{"compound": "monoclinic InSiS3", "space_group": "No. 12", "method": "rVV10", "electron effective mass [m_e]": 0.52}
{"compound": "orthorhombic RbDy2Ag3Te5", "space_group": "No. 63", "method": "r2SCAN+rVV10", "electron effective mass [m_e]": 0.52}
{"compound": "AuSnF6", "space_group": "P-1", "method": "r2SCAN+rVV10", "electron effective mass [m_e]": 40.00}
{"compound": "AgRuTeO6", "space_group": "P-31c", "method": "r²SCAN", "electron effective mass [m_e]": 2.00}